Calculated properties

## amorphous Al2O3-P2O5-SiO2 (30.5 mol% SiO2 and 19.5 mol% P2O5, balance Al2O3)
r²SCAN+rVV10 results
remark: a learned potential made the glass
electronic dielectric constant ε_el: 2.48
static relative permittivity: 6.31

## amorphous As29Ge28Se20Te23
r²SCAN+rVV10 results
remark: a learned potential made the glass
electronic dielectric constant ε_el: 12.3
static relative permittivity: 18.1

## amorphous Ge0.3Te0.4Se0.3
r²SCAN+rVV10 results
remark: a learned potential made the glass
electronic dielectric constant ε_el: 11.0
static relative permittivity: 17.5

## amorphous In66Al34 oxide
r²SCAN+rVV10 results
remark: a learned potential made the glass
electronic dielectric constant ε_el: 3.87
static relative permittivity: 13.5

## amorphous Si0.69Al0.2Zr0.11OxNy (N/(N+O) = 0.31)
r²SCAN+rVV10 results
remark: a learned potential made the glass
electronic dielectric constant ε_el: 3.18
static relative permittivity: 7.70

## amorphous SiO2-B2O3 (25.8 mol% B2O3, balance SiO2)
r²SCAN+rVV10 results
remark: a learned potential made the glass; the cells have voids
electronic dielectric constant ε_el: 2.14
static relative permittivity: 3.62

## amorphous ZrO2-TiO2-HfO2-Al2O3 (32.3 mol% TiO2, 24.7 mol% HfO2 and 7.5 mol% Al2O3, balance ZrO2)
r²SCAN+rVV10 results
remark: a learned potential made the glass
electronic dielectric constant ε_el: 4.55
static relative permittivity: 20.3

## amorphous Ge7Sb35Te58
r²SCAN+rVV10 results
remark: a learned potential made the glass
electronic dielectric constant ε_el: 19.1
static relative permittivity: 47.1

## amorphous Zr0.59Si0.41O2
r²SCAN+rVV10 results
remark: a learned potential made the glass
electronic dielectric constant ε_el: 3.53
static relative permittivity: 13.8

## amorphous As35In17Se48
r²SCAN+rVV10 results
remark: a learned potential made the glass
electronic dielectric constant ε_el: 9.68
static relative permittivity: 17.7

## amorphous HfO2-SrO (25 mol% SrO, balance HfO2)
r²SCAN+rVV10 results
remark: a learned potential made the glass
electronic dielectric constant ε_el: 3.98
static relative permittivity: 17.0

## amorphous Ge32Se44S24
r²SCAN+rVV10 results
remark: a learned potential made the glass
electronic dielectric constant ε_el: 5.45
static relative permittivity: 7.51

## amorphous Si49B37Al14 oxynitride with 48% N
r²SCAN+rVV10 results
remark: a learned potential made the glass
electronic dielectric constant ε_el: 3.05
static relative permittivity: 6.09

## amorphous Al2O3-SiO2 (48.1 mol% Al2O3, balance SiO2)
r²SCAN+rVV10 results
remark: a learned potential made the glass
electronic dielectric constant ε_el: 2.60
static relative permittivity: 6.86

## amorphous Zn57Al18Si18Sn7 oxide
r²SCAN+rVV10 results
remark: a learned potential made the glass
electronic dielectric constant ε_el: 3.41
static relative permittivity: 10.7

## amorphous In85Zn15 oxide
r²SCAN+rVV10 results
remark: a learned potential made the glass
electronic dielectric constant ε_el: 4.53
static relative permittivity: 15.2